DFT results

## CsK₄I₅ (space group Immm)
r²SCAN+rVV10 results
E_f: -1.69 eV per atom

## RbUOS₂ (space group P2₁/m)
r²SCAN+rVV10 results
size of the O NMR quadrupolar coupling C_Q: 0.568 MHz
highest NQR transition frequency for O: 0.167 MHz

## Ba2Al2Si3 (space group C2/m)
r²SCAN results
ε_2^inter(3 eV): 16
ε_2^inter(5 eV): 7.5

## manganese(II) niobate (MnNb₂O₆) (space group Pbcn)
HSE06+D3 results
remark: D3 may have made this false
high-frequency relative permittivity: 4.83

## I4/mmm TaNi2(001) on R-3m Ba3Nb2O8(0001)
r²SCAN+rVV10 results
remark: this method failed a lab check: work of separation
ideal work of separation: 0.66 J/m2

## Mg2Ir5ZnB2 (space group P4/mbm)
r²SCAN results
imaginary dielectric function ε_2(633 nm): 12

## LaMgSn2 (space group I-42m)
HSE06+SOC results
intrinsic Seebeck coefficient along the a axis at 300 K: -1 μV/K
intrinsic Seebeck coefficient along the a axis at 600 K: 6 μV/K
intrinsic Seebeck coefficient along the a axis at 900 K: 16 μV/K
undoped c-axis Seebeck coefficient at 300 K: -3 μV/K
undoped c-axis Seebeck coefficient at 600 K: -5 μV/K
undoped c-axis Seebeck coefficient at 900 K: -2 μV/K

## ThSbSe (space group P4/nmm)
r²SCAN+rVV10 results
resistivity × MFP, worst axis: 104 ×10⁻¹⁶ Ω m²

## CsCrP₂S₇ (space group C2)
r²SCAN and HSE06 results
ε(0): 8.0

## MgLaPd₂Ga (space group I4̄m2), Si-on-Ga substitution, 1 out of 5
SG4 results
N(E) within ~0.4 eV of E_F: 0.597 states/eV per atom

## YMgSi₂O₅N (space group C2)
r²SCAN results
calculated energy band gap: 5.53 eV

## Li2HgSiO4 (space group I-42m)
HSE06 results
calculated energy band gap: 2.73 eV

## Sc₂Pd₃Al (space group P3̄m1)
r²SCAN results
shear modulus: 37.1 GPa
Young's modulus: 102 GPa
Poisson's ratio: 0.37
ρ: 7.27 g/cm³
bulk modulus of elasticity: 134 GPa
elastic anisotropy index Aᵁ: 0.44

## MgZrPdCu (space group F4̄3m)
r²SCAN results
EPC constant λ: 0.678
electron mean free path (EMFP) at 300 K: 3.209 nm

## K₂SiAs₂ (space group Ibam), holes
r²SCAN+SOC results
absolute Seebeck coefficient S(T = 600 K) at doping level N = 1e+18 cm⁻³: 661 μV/K
absolute Seebeck coefficient S(T = 600 K) at doping level N = 1e+19 cm⁻³: 463 μV/K
absolute Seebeck coefficient S(T = 600 K) at doping level N = 1e+20 cm⁻³: 270 μV/K
absolute Seebeck coefficient S(T = 600 K) at doping level N = 1e+21 cm⁻³: 95 μV/K

## Cu₃VS₄(100) [P4̄3m]/Rb₂Se₃(010) [Cmc2₁]
r²SCAN+rVV10 results
d_min (film–substrate): 2.28 angstrom

## Zr2CrAg (space group P4/mmm)
MACE-MPA-0 (machine-learned potential) results
remark: doubtful: it relaxed to a cell whose proportions differ from the given one's by over 8%
E_f: 0.03 eV per atom

## dysprosium orthoniobate (DyNbO₄) (space group C2/c)
r²SCAN results
E_f: -3.49 eV per atom

## TiRh₄Zn₂Al (space group P4/mmm)
r²SCAN results
Drude plasma frequency: 4.0 eV
root-mean-square Fermi velocity: 0.63 ×10⁶ m/s
spin-summed density of states at the Fermi energy: 0.21 per eV per atom
electron-phonon coupling parameter λ_ep: 0.10
electron-phonon coupling parameter for transport: 0.10
energy below which phonons contribute 50% of the transport coupling constant λ_tr: 20 meV

## Mg4La2IrRh (space group Amm2), Li substituting for Mg (next to 2 Ir, 5 La, 4 Mg and 1 Rh), 1 in 12
GGA-PBEsol results
N(E) within ~0.4 eV of E_F: 0.645 states/eV per atom

## RuPdP (space group F4̄3m)
SCAN+rVV10 results
remark: doubtful: it includes the strain energy of another functional's geometry
E_f: -0.52 eV per atom

## Nb₂WMo₆ (space group C2/m)
r²SCAN results
density of states at the Fermi level with spin-orbit coupling: 0.48 per eV per atom

## manganese orthotitanate (Mn₂TiO₄) (space group P4₃22), gap: HSE06, wavelength: 589, thickness: 500
an independent-particle absorption spectrum (r²SCAN+U, shifted to HSE06's gap) results
calculated offset of the absorption edge above E_g: 0.29 eV
index of refraction n for 589 nm light: 2.25
birefringence at 589 nm: 0.024

## CaMg₃SiN₄ (space group I4₁/a), Al-on-Si substitution
r²SCAN with HSE06 band edges results
remark: further charges may be stable
number of unpaired spins in charge state 0: 1
number of unpaired spins in charge state -1: 0.00